Computed values

## hafnium rhodium carbide (Hf₂Rh₆C) (Fm3̄m, cubic)
DFT (r2SCAN) results
energy above hull: 0.0 meV/atom
cohesive energy: 6.65 eV/atom
states at Fermi level: 0.69 per eV per atom
unenhanced Sommerfeld coefficient: 14.67 mJ/(mol K²)
density: 12.93 g/cm³
formation energy with spin-orbit coupling: -0.757 eV/atom

## a-(HfO₂)₀.₇₄(SrO)₀.₂₆
r2SCAN+rVV10 results
remark: a learned potential made the glass
vibrational entropy at 300 K: 2.65 k_B per atom
zero-point energy: 63.0 meV/atom

## PtNi4 (I4/m)
PBEsol+DMFT results
electronic heat capacity coefficient γ: 72.25 mJ/(mol K²)

## intermetallic VWRhIr (I4̄m2, tetragonal)
DFT (r2SCAN) results
energy above hull: 39 meV/atom
cohesive energy: 6.66 eV/atom
states at Fermi level: 0.73 per eV per atom
unenhanced Sommerfeld coefficient: 6.92 mJ/(mol K²)
density: 15.55 g/cm³
formation energy with spin-orbit coupling: -0.359 eV/atom